{"formula": "Fm-3m HfO2 (111) deposited on 1L-MoTe2", "xc": "r²SCAN+rVV10", "remark": "this method missed its lab check", "out-of-plane optical permittivity ε∞,⊥ of the film": 4.93}